First-principles data

1. HfNiGe (space group F-43m), -3.6% biaxial strain in the (001) plane: DFT (PBEsol) mean electron effective mass 0.66 m_e
2. SrCu2GeSe4 (space group Ama2): r²SCAN+rVV10 mean electron effective mass 0.59 m_e
3. Li₂CN₂ (space group I4/mmm), (001)-plane biaxial strain: +3%, cell clamped out of plane: r2SCAN meta-GGA mean electron effective mass 0.75 m_e
4. SnInF₃ (space group P2₁2₁2₁): r2SCAN meta-GGA mean electron effective mass 0.70 m_e